First-principles data

compound & space group & system & theory & remark & result \\
\hline
MgNi2In2 & Pmmn & - & r2SCAN & - & permittivity at 633 nm (ε1) -5.8; permittivity at 633 nm (ε2) 8.7 \\
tetragonal molybdenum monoboride & - & - & r2SCAN & - & interband ε2 (3 eV) 12; interband ε2 (5 eV) 19 \\
CuMgNi₄ & F4̄3m, cubic & - & r2SCAN & - & states at the Fermi level 0.65 per eV per atom \\
LiPmSb2 & P4/nmm & - & r²SCAN+rVV10 & - & formation energy -1.00 eV per atom \\
barium molybdate(VI) (BaMoO₄) & C2/c, monoclinic & Ir_Mo, substituted fraction x = 1/4 & optPBE-vdW & - & net spin moment of the cell 1 μB; largest spin moment on one atom 0.450 μB; median energy of the optical transitions 6.752 eV \\
Ag₃AuHf₄ & P4mm, tetragonal & - & r2SCAN & - & nearest neighbours (Ag–Ag) 2.85 Å; nearest neighbours (Hf–Au) 2.86 Å; nearest neighbours (Hf–Ag) 2.89 Å \\
Ba3FeO5 & Fmmm & - & r²SCAN+U & - & density 5.84 g/cm³ \\
FO₂RbSe & P2₁/m, monoclinic & - & SevenNet-0 (machine-learned potential) & - & formation energy -1.59 eV per atom \\
CrSn₂ & Fddd, orthorhombic & - & r2SCAN & - & net magnetic moment 0.00 μB per atom \\
N₂ScV & R3̄m, rhombohedral & - & r2SCAN & - & resistivity times mean free path, ρλ (in the basal plane) 9.612 10⁻¹⁶ Ω m²; resistivity times mean free path, ρλ (along c) 19.21 10⁻¹⁶ Ω m² \\
I₄KRb₂Tl & P2/m, monoclinic & under uniaxial strain of -2.4% in the [100] direction & PET-MAD-S 1.6 (machine-learned potential) & - & volume 46.9 Å³ per atom \\
SrPtZnAl & R3m & - & r2SCAN & - & absorption of a small sphere in water (400 to 700 nm) 40 μm²/μm³; absorption of a small sphere in water (700 to 1350 nm) 5.0 μm²/μm³ \\
Cu₂HSe₂ & C2/m, monoclinic & - & r²SCAN+rVV10 & - & colour CIELAB (L*) 44; colour CIELAB (a*) -4; colour CIELAB (b*) -11; colour CIELAB (C*) 11 \\
Cmcm CaAg(111) on C2/m GaTe(20-1) & - & - & r²SCAN+rVV10 & this method failed a lab check: work of separation & work of separation 0.55 J/m² \\
pyrite-type RuTe₂(111) on a hexagonal MoS₂(0001) substrate & - & - & r²SCAN+rVV10 & - & work of separation 0.33 J/m²; shortest distance across 3.36 Å; interface dipole -0.14 eV \\
elemental sulfur (S) & R3̄, rhombohedral & (101̄0) slab & r²SCAN+D4 & - & surface ionization energy 5.62 eV \\